First-principles data

BaZn$_{3}$Ga (I4mm) was studied in HSEsol, where its unit-cell volume (Z = 2) equals 216.5 Å³. Within optB88-vdW, HfTaAg (P4/nmm) is found to have a unit-cell volume of 113.7 Å³ and a number of atoms in the cell of 6.